Y3PtAg2 [#123] by HSE06 -> N(E) within ~0.2 eV of EF 0.546 states/eV per atom
TiCoSi [#189], +2.25% shear strain between [11-20] and [0001] by LAK -> N(E) within ~0.2 eV of EF 0.625 states/eV per atom